When IrNi₄Co₄ (I4/mmm) is calculated with r²SCAN, the mean atoms-in-molecules (AIM) charge on Co is 0.17 e, the mean atoms-in-molecules (AIM) charge on Ni is 0.00 e and the mean atoms-in-molecules (AIM) charge on Ir is -0.66 e.
We ran r²SCAN on NiY₂ (C2/m) and found that its mean atoms-in-molecules (AIM) charge on Y is 1.01 e and its mean atoms-in-molecules (AIM) charge on Ni is -2.02 e.
When BaGdSi4N7 (P63mc) is calculated with r²SCAN, the mean atoms-in-molecules (AIM) charge on Ba is 1.48 e, the mean atoms-in-molecules (AIM) charge on Gd is 2.07 e, the mean atoms-in-molecules (AIM) charge on Si is 3.13 e and the mean atoms-in-molecules (AIM) charge on N is -2.29 e.
We ran r2SCAN+rVV10 on La₅Ge₂Bi₂ (Cmce) and found that its mean atoms-in-molecules (AIM) charge on La is 1.37 e, its mean atoms-in-molecules (AIM) charge on Ge is -1.82 e and its mean atoms-in-molecules (AIM) charge on Bi is -1.61 e.
We ran r²SCAN on Pt₂ZrHfLa₂ (Ibam) and found that its mean atoms-in-molecules (AIM) charge on La is 1.20 e, its mean atoms-in-molecules (AIM) charge on Hf is 1.53 e, its mean atoms-in-molecules (AIM) charge on Zr is 1.50 e and its mean atoms-in-molecules (AIM) charge on Pt is -2.72 e.
When FeWTa₆ (I4/mmm) is calculated with r²SCAN, the mean atoms-in-molecules (AIM) charge on Ta is 0.25 e, the mean atoms-in-molecules (AIM) charge on W is -0.94 e and the mean atoms-in-molecules (AIM) charge on Fe is -0.58 e.
We ran r²SCAN on Mo₆W₃VNb₂ (Immm) and found that its mean atoms-in-molecules (AIM) charge on Nb is 0.68 e, its mean atoms-in-molecules (AIM) charge on V is 0.78 e, its mean atoms-in-molecules (AIM) charge on W is -0.44 e and its mean atoms-in-molecules (AIM) charge on Mo is -0.13 e.
When Ti3Ga2N (P4132) is calculated with r²SCAN, the mean atoms-in-molecules (AIM) charge on Ti is 1.22 e, the mean atoms-in-molecules (AIM) charge on Ga is -0.90 e and the mean atoms-in-molecules (AIM) charge on N is -1.87 e.
When L21 MnRu₂Ge is calculated with r²SCAN, the mean atoms-in-molecules (AIM) charge on Ru is -0.52 e, the mean atoms-in-molecules (AIM) charge on Mn is 0.80 e and the mean atoms-in-molecules (AIM) charge on Ge is 0.23 e.
When KNaLaNbO5 (P4/nmm) is calculated with r²SCAN, the mean atoms-in-molecules (AIM) charge on K is 0.86 e, the mean atoms-in-molecules (AIM) charge on Na is 0.87 e, the mean atoms-in-molecules (AIM) charge on La is 2.17 e, the mean atoms-in-molecules (AIM) charge on Nb is 2.70 e and the mean atoms-in-molecules (AIM) charge on O is -1.32 e.
We ran r²SCAN on Pd₂PbO₄ (I4₁/a) and found that its mean atoms-in-molecules (AIM) charge on Pb is 1.85 e, its mean atoms-in-molecules (AIM) charge on Pd is 0.98 e and its mean atoms-in-molecules (AIM) charge on O is -0.96 e.
When β-CrAsO₄ is calculated with r2SCAN+U, the mean atoms-in-molecules (AIM) charge on Cr is 1.95 e, the mean atoms-in-molecules (AIM) charge on As is 2.85 e and the mean atoms-in-molecules (AIM) charge on O is -1.20 e.
We ran r²SCAN on ZnCu₂La₃ (Cmmm) and found that its mean atoms-in-molecules (AIM) charge on La is 1.18 e, its mean atoms-in-molecules (AIM) charge on Cu is -1.24 e and its mean atoms-in-molecules (AIM) charge on Zn is -1.06 e.
When BaIrBi2 (Cmcm) is calculated with r2SCAN+rVV10, the mean atoms-in-molecules (AIM) charge on Ba is 1.28 e, the mean atoms-in-molecules (AIM) charge on Ir is -1.05 e and the mean atoms-in-molecules (AIM) charge on Bi is -0.11 e.
We ran r2SCAN+rVV10 on ScLiCs₂Br₆ (R3̄m) and found that its mean atoms-in-molecules (AIM) charge on Cs is 0.86 e, its mean atoms-in-molecules (AIM) charge on Li is 0.91 e, its mean atoms-in-molecules (AIM) charge on Sc is 1.92 e and its mean atoms-in-molecules (AIM) charge on Br is -0.76 e.
When NpRb₂CsF₈ (I4̄m2) is calculated with r2SCAN+U, the mean atoms-in-molecules (AIM) charge on Cs is 0.93 e, the mean atoms-in-molecules (AIM) charge on Rb is 0.92 e, the mean atoms-in-molecules (AIM) charge on Np is 3.08 e and the mean atoms-in-molecules (AIM) charge on F is -0.73 e.